Simulation summary

With r²SCAN+rVV10, we obtain for C4H12N12Na2O6 in C2/m, No. 12 a cell volume per atom of 9.3 Å³/atom.